Computed values

Sr3Mg2Cu2As4 (P-3m1) by r²SCAN => cell volume (Z = 1) 258.2 Å³
tetragonal Ca1 Mg1 Zn1 (I4mm) by GGA-PBEsol => cell volume 140.4 Å³, number of formula units Z 2
SbGa2As3 (P3m1) by PET-OMAD-S (machine-learned potential) => cell volume 155.4 Å³, number of formula units Z 1
rhombohedral Cr3 Re1 Si4 (R3) by MACE-MPA-0 (machine-learned potential) => cell volume (hexagonal axes, Z = 3) 311.1 Å³
orthorhombic Al1 In2 Sb3 (Imm2) by r2SCAN+rVV10 => cell volume 391.9 Å³, number of formula units Z 2
hexagonal Ga2 S1 Se1 (P-6m2) by PBE+D3(BJ) => cell volume 183.7 Å³, number of formula units Z 2
rhombohedral Al4 As3 In1 Sb2 (R3m) by GGA-PBEsol => cell volume (hexagonal axes) 793.8 Å³, number of atoms in the cell 30, volume per atom 26.46 Å³
trigonal Fe2 Hf1 O9 Sr3 (P-3m1) by r2SCAN+U => cell volume 183.0 Å³, number of formula units Z 1
rhombohedral Bi2 O3 (R-3c) by r²SCAN => cell volume (hexagonal axes) 484.7 Å³, number of formula units Z 6, volume per atom 16.16 Å³
orthorhombic Ta1 W7 (Immm) by r²SCAN => cell volume (Z = 2) 257.9 Å³
tetragonal Hg1 Mg1 Te2 (I-42d) by r2SCAN+rVV10 => cell volume 544.3 Å³, number of formula units Z 4
cubic Mn1 Ru1 (Pm-3m) by GGA-PBEsol => cell volume (Z = 1) 25.65 Å³
orthorhombic Pt5 Ru1 (Cmmm) by GGA-PBEsol => cell volume 176.7 Å³, number of atoms in the cell 12
hexagonal Ga1 Hf1 Mn6 Sn5 (P-6m2) by r²SCAN => cell volume (Z = 1) 233.9 Å³
cubic Ba3 O1 Si1 (Pm-3m) by rSCAN => cell volume 156.1 Å³, number of formula units Z 1
tetragonal Ba2 Co1 Nb1 O6 (I4/mmm) by r2SCAN+U => cell volume 266.4 Å³, number of formula units Z 2, volume per atom 13.32 Å³